Calculated properties

According to DFT-PBE, B2 cobalt aluminide (space group No. 221) has a unit cell volume (Z = 1) of 23.17 Å³ and a volume per atom of 11.59 Å³.
At the DFT-PBEsol level, GeSSe (space group I212121) shows a cell volume (Z = 4) of 301.7 Å³.
At the DFT-PBEsol level, Co6Ga2Al4ZnIn (space group C2/m) shows a unit-cell volume (Z = 2) of 368.7 Å³.
According to DFT-r2SCAN, Mo6RuCo (space group No. 200) has a cell volume V (8 atoms) of 119.1 Å³.
According to r2SCANh, α-gallium germanium telluride has a unit cell volume (hexagonal axes) of 513.4 Å³, a number of atoms in the cell of 18 and a volume per atom of 28.52 Å³.
According to r2SCAN+rVV10, Rb4Sc3O6 (space group No. 164) has a conventional cell volume (13 atoms) of 217.5 Å³.
According to DFT-HSE06, α-boron oxide (space group No. 152) has a volume of the conventional unit cell (15 atoms) of 143.1 Å³.
According to DFT-HSE06, TaAl8 (space group No. 139) has a conventional cell volume of 292.4 Å³ and a number of formula units Z of 2.